We ran r2SCAN+U on Li9Ni4Ti3O16 (R3m) and found that its unit-cell volume (hexagonal axes) is 818.9 Å³, its number of atoms in the cell is 96 and its volume per atom is 8.530 Å³. We ran DFT-HSE06 on HfMo3N2 (P4mm) and found that its unit-cell volume is 74.08 Å³, its number of atoms in the cell is 6 and its volume per atom is 12.35 Å³. We ran rev-vdW-DF2 on delta2-molybdenum mononitride and found that its unit-cell volume is 39.81 Å³ and its number of formula units Z is 2. When C24H20ClNO2Te2 (P-1) is calculated with r2SCAN+D3(BJ), the unit-cell volume is 1107 Å³ and the number of atoms in the cell is 100. When Ba3PbO5 (P4/ncc) is calculated with r2SCAN+rVV10, the unit-cell volume (Z = 4) is 691.9 Å³. We ran DFT-r2SCAN on Ti4Os5Ge (P4/m) and found that its unit-cell volume (10 atoms) is 144.3 Å³. We ran PET-OMat-S (machine-learned potential) on Suzuki-type Na6MnCl8 and found that its unit-cell volume is 1454 Å³ and its number of formula units Z is 4. When GaCrMoTe4 (P3) is calculated with r2SCAN+rVV10, the unit-cell volume is 1887 Å³ and the number of atoms in the cell is 70. When Bi2Te3 (R-3m) is calculated with PBE+D4, the unit-cell volume (hexagonal axes) is 504.0 Å³ and the number of formula units Z is 3. When NbBS (P63/mmc) is calculated with r2SCAN+rVV10, the unit-cell volume (12 atoms) is 168.4 Å³. We ran DFT-PBEsol on Lu4HfO4Se4 (C2/m) and found that its unit-cell volume (Z = 2) is 476.4 Å³ and its volume per atom is 18.32 Å³. We ran rVV10 on krypton (P63/mmc) and found that its unit-cell volume (2 atoms) is 84.36 Å³.